Calculated properties

Bi2Ti2O7 (C2/m), Pb on Bi's site, in the growth that favours it most by r²SCAN with HSE06 band edges → formation energy with Fermi level in mid gap 0.05 eV
CaO (Pm$\bar{3}$m) by LDA → energy relative to the rocksalt structure 445.3 meV/atom
NaAuS2 (P21/c) by r2SCAN → calculated least direct gap with spin-orbit coupling 1.52 eV
Ba$_{2}$AgSi$_{3}$ (Fddd), Al substituting for Si, site 32h at 0.11 0.3 0.88, in the growth that favours it most by r²SCAN with HSE06 band edges → formation energy with Fermi level in mid gap 0.43 eV
Ca3Mg7Sn4 (C2/m) by r2SCAN → nearest neighbours (Mg–Sn) 2.86 Å, nearest neighbours (Ca–Sn) 3.33 Å
Zr$_{6}$B$_{2}$CS$_{3}$ (C2/m) by r2SCAN → plasma frequency 4.12 eV, rms Fermi velocity 5.58 ×10⁵ m/s, resistivity times mean free path 17.1 ×10⁻¹⁶ Ω m², lowest plasma frequency 2.41 eV, highest plasma frequency 4.84 eV, resistivity times mean free path along best axis 12.6 ×10⁻¹⁶ Ω m²
AlNbO4 (Pbcn) by r2SCAN → highest phonon frequency 867 cm-1, highest longitudinal phonon frequency at gamma 860 cm-1, mean phonon frequency 429 cm-1, Debye temperature of the mean phonon frequency 824 K, widest phonon gap 0 cm-1, zero point energy 79.9 meV/atom
NbF$_{4}$ (I4/mmm) by vdW-DF3-opt1 → density of states within about 0.2 eV of the Fermi level 0.660 states/eV per atom
AcWO4 (C2/c) by r²SCAN+U → volume 15 Å³/atom
BaSrLaWO$_{6}$ (P222) by r²SCAN+U → volume 16 Å³/atom
Na$_{2}$Zn$_{2}$O$_{3}$ (P4$_{3}$2$_{1}$2) by r2SCAN → electron mass (in the ab plane) 0.31 m_e, electron mass (along c) 0.30 m_e
Tl$_{3}$La$_{2}$DySe$_{6}$ (C2/m) by r²SCAN+rVV10 → electron density of states mass 1.8 m_e, effective density of conduction states at 300 K 5.9e+19 per cm³, distance to the next conduction band 0.20 eV, hole mass 0.34 m_e, hole density of states mass 0.35 m_e, effective density of valence states at 300 K 5.2e+18 per cm³